{"compound": "HfZr5N4", "space_group": "C2/m", "method": "r2SCAN", "energy above hull [meV/atom]": 52, "cohesive energy [eV/atom]": 6.96, "states at Fermi level [per eV per atom]": 0.48, "unenhanced Sommerfeld coefficient [mJ/(mol K²)]": 11.4, "density [g/cm³]": 7.93, "formation energy with spin-orbit coupling [eV/atom]": -1.563}
{"compound": "Co2Se2ICl", "space_group": "Pmm2", "method": "r2SCAN+rVV10", "energy above hull [meV/atom]": 107, "cohesive energy [eV/atom]": 3.43, "states at Fermi level [per eV per atom]": 0.12, "unenhanced Sommerfeld coefficient [mJ/(mol K²)]": 1.68, "density [g/cm³]": 5.66, "formation energy with spin-orbit coupling [eV/atom]": -0.407}
{"compound": "TaNbMoCr", "space_group": "F-43m", "method": "r2SCAN", "energy above hull [meV/atom]": 111, "cohesive energy [eV/atom]": 5.87, "states at Fermi level [per eV per atom]": 0.76, "unenhanced Sommerfeld coefficient [mJ/(mol K²)]": 7.20, "density [g/cm³]": 11.02, "formation energy with spin-orbit coupling [eV/atom]": 0.007}
{"compound": "TiRu3Be8", "space_group": "P3m1", "method": "r2SCAN", "energy above hull [meV/atom]": 43, "cohesive energy [eV/atom]": 4.96, "states at Fermi level [per eV per atom]": 0.39, "unenhanced Sommerfeld coefficient [mJ/(mol K²)]": 11.2, "density [g/cm³]": 6.06}